First-principles data

Task: estimate the PBEsol+D3 result for KLi2Bi [Pmmn].
Answer: calculated band gap 0.37 eV